Compound  Symmetry  Method  Result
orthorhombic ZnGeCSe  I212121  SevenNet-l3i5 (machine-learned potential)  cell volume V 281.5 Å³; number of formula units Z 4; volume per atom 17.60 Å³
Nb4Co  Fmmm  r2SCAN+rVV10  conventional cell volume (20 atoms) 325.5 Å³
orthorhombic LuGaO3  Cmcm  r²SCAN  unit cell volume 210.1 Å³; number of formula units Z 4
cubic Zn3V  Pm-3m  PET-OMat-S (machine-learned potential)  unit cell volume (4 atoms) 56.08 Å³
In2GeSTe2  P3m1  PET-OMAD-S (machine-learned potential)  unit cell volume (6 atoms) 152.5 Å³
tetragonal MoNb2Zr  P4/mmm  r²SCAN  unit cell volume (Z = 1) 74.12 Å³
orthorhombic Pt2Mg5  Ibam  r²SCAN  cell volume (Z = 4) 506.0 Å³
cubic Al3Rh  Pm-3n  GGA-PBEsol  cell volume V (Z = 2) 115.6 Å³
NbGeC2  P3m1  GGA-PBEsol  unit cell volume 206.4 Å³; number of atoms in the cell 16
tetragonal InAuZn2Se4  I-42m  HSE06  conventional cell volume 404.5 Å³; number of formula units Z 2
monoclinic Ge7Se6Te  C2/m  GGA-PBEsol  cell volume (Z = 2) 619.0 Å³
HfPdPtAu  I-4m2  r²SCAN  unit-cell volume (8 atoms) 132.6 Å³
monoclinic MnBiTe3  C2/m  optB88-vdW  unit-cell volume 620.1 Å³; number of atoms in the cell 20
monoclinic Mn3MoAs3  C2/m  r2SCAN+rVV10  volume of the conventional unit cell (Z = 16) 1845 Å³
rhombohedral AgAu  R-3m  PET-MAD-S 1.6 (machine-learned potential)  unit cell volume (hexagonal axes) 105.5 Å³; number of formula units Z 3
monoclinic GeTe3  P21/m  r2SCAN+rVV10  unit cell volume (Z = 2) 232.0 Å³